Calculated properties

MoAl5 in C2/c, manganese substitutional on molybdenum, substitution level 1/6
functional: HSEsol
density of states within about 0.4 eV of the Fermi level: 0.225 states/eV per atom
spin polarisation near the Fermi level: 9.76 %
net spin moment of the cell: 2.138 μB
largest spin moment on one atom: 3.456 μB

Zr5CdPb3 in P6_3/mcm, (0001) plane strained biaxially by +1%
functional: PBEsol
density of states within about 0.4 eV of the Fermi level: 0.763 states/eV per atom
energy relative to the unstrained cell: 2.971 meV/atom
mean in-plane stress, positive in tension: 2.457 GPa

IrCo2Al2Ga in I4/mmm
functional: HSE03
density of states within about 0.4 eV of the Fermi level: 0.325 states/eV per atom
spin polarisation near the Fermi level: -21.42 %
largest spin moment on one atom: 1.073 μB

ScAu4Zn3 in P4/mmm, neutral vacancy on the scandium sublattice, calculated in a cell of 32 atoms
functional: HISS
density of states within about 0.4 eV of the Fermi level: 0.285 states/eV per atom

BaV2P2 in I4/mmm
functional: AM05
density of states within about 0.4 eV of the Fermi level: 0.700 states/eV per atom

HfZr4MoN6 in P3m1
functional: HSE06
density of states within about 0.4 eV of the Fermi level: 0.304 states/eV per atom

MoP in P6_3/mmc
functional: PBEsol
density of states within about 0.4 eV of the Fermi level: 0.415 states/eV per atom

TaSi7C8 in Cm, neutral Si-on-C antisite (site 2 of 8), 32-atom cell
functional: WC
density of states within about 0.4 eV of the Fermi level: 0.118 states/eV per atom

As4Se3O4 in Amm2
functional: SCAN+rVV10
density of states within about 0.4 eV of the Fermi level: 0.080 states/eV per atom

Hf5TiN6 in P2/m, chlorine substitutional on nitrogen (site 4 of 4), substitution level 1/12
functional: HSE06
density of states within about 0.4 eV of the Fermi level: 0.266 states/eV per atom

YNi3Cu2 in P6/mmm, cobalt substitutional on nickel, substitution level 1/18
functional: r²SCAN
density of states within about 0.4 eV of the Fermi level: 0.725 states/eV per atom
spin polarisation near the Fermi level: -14.16 %
net spin moment of the cell: 3.02 μB
largest spin moment on one atom: 1.784 μB

Y8ZnTe4Se3 in R-3m
functional: HISS
density of states within about 0.4 eV of the Fermi level: 0.343 states/eV per atom

Sr2Cu4GeAs3 in P-4m2, neutral interstitial nitrogen, calculated in a cell of 30 atoms
functional: PBEsol
density of states within about 0.4 eV of the Fermi level: 0.304 states/eV per atom

Mg3Al13 in Amm2, cadmium substitutional on magnesium (next to 10 Al and 2 Mg), substitution level 1/6
functional: HSE12
density of states within about 0.4 eV of the Fermi level: 0.294 states/eV per atom

SnPtS2SeTe in P1
functional: rVV10
density of states within about 0.4 eV of the Fermi level: 0.219 states/eV per atom
shear modulus (Hill average): 19.21 GPa
Young's modulus (Hill average): 49.42 GPa
highest zone-centre vibration of the computed cell: 272.6 cm⁻¹
energy of mixing from Pt2S2SeTe and Sn2S2SeTe in the Pm structure: -10.56 meV/atom
Poisson's ratio (Hill average): 0.286

Mg2AuGa2 in C2/m, Al substituting for Mg (9-fold site), 1 in 12
functional: HSE06
density of states within about 0.4 eV of the Fermi level: 0.262 states/eV per atom

Ti9In2GaN3 in P-3m1
functional: LDA
density of states within about 0.4 eV of the Fermi level: 1.107 states/eV per atom

MnSe in Cmcm
functional: PBEsol
remark: not the ground state; doubtful: it relaxed to a cell whose proportions differ from the given one's by over 8%
density of states within about 0.4 eV of the Fermi level: 0.769 states/eV per atom
spin polarisation near the Fermi level: -9.33 %
largest spin moment on one atom: 3.622 μB

TaMoN in P4/nmm, lithium substitutional on molybdenum, substitution level 1/8
functional: PBEsol
density of states within about 0.4 eV of the Fermi level: 0.359 states/eV per atom

As4Al2NSb5 in Pm
functional: PBEsol+D3(BJ)
density of states within about 0.4 eV of the Fermi level: 0.260 states/eV per atom

Pt6TeSe7 in Cm
functional: r²SCAN+rVV10
density of states within about 0.4 eV of the Fermi level: 0.320 states/eV per atom

AuZn2 in Fm-3m
functional: LDA+SOC
density of states within about 0.4 eV of the Fermi level: 0.357 states/eV per atom

Au5Co in Cmmm, no spin
functional: r²SCAN
density of states within about 0.4 eV of the Fermi level: 1.060 states/eV per atom
energy relative to the ferromagnetic start: 1125 meV per Co atom

GdPd2SiGe in Cmcm
functional: PBEsol
density of states within about 0.4 eV of the Fermi level: 0.636 states/eV per atom
spin polarisation near the Fermi level: -21.82 %
shear modulus (Hill average): 49.37 GPa
Young's modulus (Hill average): 131.6 GPa
highest zone-centre vibration of the computed cell: 368.9 cm⁻¹
largest spin moment on one atom: 7.003 μB

Ru6CoAg in P4/mmm
functional: HSE12s
density of states within about 0.4 eV of the Fermi level: 0.839 states/eV per atom

CoAgPtNiAl4 in Pmmm, SL with (m, n) = (1, 1)
functional: PBEsol
density of states within about 0.4 eV of the Fermi level: 0.437 states/eV per atom
spin polarisation near the Fermi level: -6.23 %
largest spin moment on one atom: 0.348 μB
shear modulus (Hill average): 54.52 GPa
Young's modulus (Hill average): 147.4 GPa
Poisson's ratio (Hill average): 0.351

Mn4AuC2As in P-6m2, titanium substitutional on manganese (site 1 of 2), substitution level 1/16
functional: r²SCAN
density of states within about 0.4 eV of the Fermi level: 0.395 states/eV per atom
spin polarisation near the Fermi level: -14.83 %
net spin moment of the cell: 38.13 μB
largest spin moment on one atom: 2.849 μB

Hf2V2SiGe in Cmmm
functional: PBEsol
density of states within about 0.4 eV of the Fermi level: 0.566 states/eV per atom
energy relative to the Cmcm order: -2.554 meV/atom

MnCo2Ga3 in P4/mmm, neutral Mn vacancy, 24-atom cell
functional: r²SCAN
remark: doubtful
density of states within about 0.4 eV of the Fermi level: 0.447 states/eV per atom
spin polarisation near the Fermi level: -16.24 %
net spin moment of the cell: 8.131 μB
largest spin moment on one atom: 3.466 μB

BaSrGa2Al2 in P4mm
functional: r²SCAN+D3(BJ)
density of states within about 0.4 eV of the Fermi level: 0.273 states/eV per atom

Nb2Ni in Fmmm
functional: PBEsol
density of states within about 0.4 eV of the Fermi level: 0.852 states/eV per atom
highest zone-centre vibration of the computed cell: 259.7 cm⁻¹

CdSnTe2 in P4/mmm
functional: LDA
density of states within about 0.4 eV of the Fermi level: 0.264 states/eV per atom